Calculated properties

Task: estimate the r2SCAN+rVV10 result for triclinic Mn3Sb4(N2H4)2(OH)2S8 (P-1).
Answer: mean on-site force constant Φ_ii of Mn 111 N/m, mean on-site force constant Φ_ii of Sb 148 N/m, mean on-site force constant Φ_ii of O 344 N/m, mean on-site force constant Φ_ii of N 746 N/m, mean on-site force constant Φ_ii of H 263 N/m and mean on-site force constant Φ_ii of S 104 N/m

Task: estimate the r2SCAN+rVV10 result for triclinic Ag3(CO3)2 (P-1).
Answer: mean on-site force constant Φ_ii of Ag 124 N/m, mean on-site force constant Φ_ii of C 830 N/m and mean on-site force constant Φ_ii of O 374 N/m